Compound & Space group & Case & Method & Result \\
\hline
HfZr3C4 & Pm-3m & (100) slab, top layer Zr2C2, then HfZrC2 and, on the other side, top layer HfZrC2, then Zr2C2 & r2SCAN & mean surface energy γ 1.75 J/m²; isotropic part of the mean tensile surface stress 2.9 N/m \\
L21 Co2CrAl & - & (111) slab, top layer Cr, then Co and, on the other side, top layer Co, then Al & r2SCAN & mean surface energy γ 2.84 J/m²; isotropic part of the mean tensile surface stress -1.1 N/m \\
LaMnIrGe2 & I-4m2 & (103) surface, ending in half a plane of Mn over Ir and, on the other side, ending in half a plane of Mn over Ge & r2SCAN & mean surface energy γ 1.17 J/m²; isotropic part of the mean tensile surface stress 0.8 N/m \\
CuMg(SeO4)2 & P2_1/c & (011) slab, top layer O, then O & r2SCAN & mean surface energy γ 0.57 J/m²; offset of the empty surface band minimum below the bulk CBM 0.51 eV; isotropic part of the mean tensile surface stress 0.8 N/m \\
B2 PdBe & Pm-3m & (100) surface, ending in Be over Pd and, on the other side, ending in Pd over Be & r2SCAN & mean surface energy γ 2.06 J/m²; isotropic part of the mean tensile surface stress 0.9 N/m \\
CsUZrTe5 & Pmma & (001) slab, top layer Te, then Cs and, on the other side, top layer U, then 4 Te & r2SCAN+rVV10 & mean surface energy γ 0.62 J/m²; isotropic part of the mean tensile surface stress -1.3 N/m \\
Y2ScMgO & P4/mmm & (110) slab, top layer ScMgO, then 2 Y and, on the other side, top layer 2 Y, then ScMgO & r2SCAN & mean surface energy γ 1.27 J/m²; isotropic part of the mean tensile surface stress 1.7 N/m \\
Ce3Ni2Sn7 & Cmmm & (001) slab, top layer Ce2Sn3, then CeNi2Sn4 and, on the other side, top layer CeNi2Sn4, then Ce2Sn3 & r2SCAN & mean surface energy γ 0.99 J/m²; isotropic part of the mean tensile surface stress 1.4 N/m \\
Y3Rh2AgIn3 & P-62m & (10-10) surface, ending in YAgIn over In and, on the other side, ending in In over Rh & r2SCAN & mean surface energy γ 1.20 J/m²; isotropic part of the mean tensile surface stress 0.9 N/m \\
La3IrO7 & Cmcm & (101) slab, top layer O, then O and O & r2SCAN & mean surface energy γ 0.93 J/m²; isotropic part of the mean tensile surface stress 0.7 N/m \\
Ag3Sn & Imm2 & (011) slab, top layer Sn, then Ag and, on the other side, top layer Ag, then Ag and Ag & r2SCAN & mean surface energy γ 0.72 J/m²; isotropic part of the mean tensile surface stress 1.4 N/m \\
Hg2CdS3 & Cmc2_1 & (110) slab, top layer HgCdS2, then HgCdS2 and, on the other side, top layer Hg2S2, then HgCdS2 & r2SCAN+rVV10 & mean surface energy γ 0.36 J/m²; isotropic part of the mean tensile surface stress 0.2 N/m \\